{"formula": "GaMg2AgSe4", "sg": "Pmn2_1", "xc": "PET-MAD-S 1.6 (machine-learned potential)", "cell volume (16 atoms) [Å³]": 410.8}
{"formula": "C2H6AlCl3Se", "sg": "Pbcm", "xc": "r²SCAN+rVV10", "cell volume (Z = 4) [Å³]": 790.9}
{"formula": "Co3N", "sg": "P-6m2", "xc": "PET-OMat-S (machine-learned potential)", "cell volume [Å³]": 38.37, "number of atoms in the cell": 4, "volume per atom [Å³]": 9.593}
{"formula": "GaNiY2", "sg": "P4/mmm", "xc": "r2SCAN", "cell volume (Z = 1) [Å³]": 84.12}